First-principles data

With r²SCAN, we obtain for a vacancy–fluorine defect pair ($\mathrm{v_{O}}$–$\mathrm{F_{O}}$) in m-ZrO$_{2}$ an E$_{b}$ for $\mathrm{F_{O}}^{+1}$ + $\mathrm{v_{O}}^{+2}$ -> ($\mathrm{F_{O}}$-$\mathrm{v_{O}}$)$^{+3}$ (isolated defects minus complex) of -0.30 eV, an E$_{b}$ for $\mathrm{F_{O}}^{+1}$ + $\mathrm{v_{O}}^{+1}$ -> ($\mathrm{F_{O}}$-$\mathrm{v_{O}}$)$^{+2}$ (isolated defects minus complex) of -0.20 eV, an E$_{b}$ for $\mathrm{F_{O}}^{+1}$ + $\mathrm{v_{O}}^{0}$ -> ($\mathrm{F_{O}}$-$\mathrm{v_{O}}$)$^{+1}$ (isolated defects minus complex) of 0.02 eV and an E$_{b}$ for $\mathrm{F_{O}}^{+1}$ + $\mathrm{v_{O}}^{-1}$ -> ($\mathrm{F_{O}}$-$\mathrm{v_{O}}$)$^{0}$ (isolated defects minus complex) of 0.28 eV.
Calculations on a tantalum–scandium defect pair ($\mathrm{Ta_{Hf}}$–$\mathrm{Sc_{Hf}}$) in ordered Hf$_{0.5}$Zr$_{0.5}$O$_{2}$ (space group Pc, No. 7) (ordered alloy) with HSE06 yield an E$_{b}$ for E$_{F}$ = E$_{v}$ + E$_{g}$/2 (isolated defects minus complex) of 0.21 eV and an E$_{b}$ for neutral pair from neutral constituents (isolated defects minus complex) of 4.13 eV.
Calculations on an yttrium–yttrium defect pair ($\mathrm{Y_{Sn}}$–$\mathrm{Y_{Sn}}$) in alpha-SnO (space group P4/nmm, No. 129) with HSE06 yield an E$_{b}$ for $\mathrm{Y_{Sn}}^{+1}$ + $\mathrm{Y_{Sn}}^{+1}$ -> ($\mathrm{Y_{Sn}}$-$\mathrm{Y_{Sn}}$)$^{+2}$ (isolated defects minus complex) of 0.25 eV.
Calculations on Si on B's site next to a vacancy of B in BN (space group F-43m) with HSE06 (remark: v_B(-3) may not be converged) yield an E$_{b}$ for $\mathrm{Si_{B}}^{+1}$ + $\mathrm{v_{B}}^{-3}$ -> ($\mathrm{Si_{B}}$-$\mathrm{v_{B}}$)$^{-2}$ (isolated defects minus complex) of 2.63 eV.